Simulation summary

compound & space group & functional & remark & result \\
\hline
Zn6Se5S & P31m & PET-MAD-S 1.6 (machine-learned potential) & - & unit cell volume 266.7 Å³; number of atoms in the cell 12; volume per atom 22.22 Å³ \\
Sc3Hg4Cd & R-3m & DFT-r2SCAN & - & unit cell volume (hexagonal axes) 509.5 Å³; number of atoms in the cell 24; volume per atom 21.23 Å³ \\
Al2InN3 & P-3m1, #164 & rMS-RPBEl & - & unit cell volume 59.31 Å³; number of formula units Z 1; volume per atom 9.885 Å³ \\
La4N3F & Cmmm & r2SCAN+rVV10 & - & unit cell volume (Z = 2) 289.4 Å³ \\
P3Pa2Pt3Sr & P-6m2, #187 & DFT-r2SCAN & - & unit cell volume 180.0 Å³; number of formula units Z 1; volume per atom 20.00 Å³ \\
B2Ir2Sr & Fddd, #70 & MACE-MPA-0 (machine-learned potential) & - & unit cell volume 629.8 Å³; number of atoms in the cell 40 \\
Mg2CdZnS4 & Pm & DFT-PBEsol & - & unit cell volume 177.6 Å³; number of atoms in the cell 8 \\
BeCu2PbSe4 & Aem2, #39 & MACE-MPA-0 (machine-learned potential) & - & unit cell volume (32 atoms) 733.6 Å³ \\
CGeZr2 MAX phase & P63/mmc, #194 & DFT-PBEsol & - & unit cell volume 129.0 Å³; number of formula units Z 2; volume per atom 16.13 Å³ \\
CoW3 & Pm-3n, #223 & DFT-PBEsol & - & unit cell volume (8 atoms) 115.4 Å³; volume per atom 14.43 Å³ \\
USbAs & P4/nmm & DFT-r2SCAN & doubtful & unit cell volume 149.8 Å³; number of atoms in the cell 6 \\
C7Nb3Ta2V2 & R3m, #160 & DFT-PBEsol & - & unit cell volume (hexagonal axes) 435.8 Å³; number of atoms in the cell 42; volume per atom 10.38 Å³ \\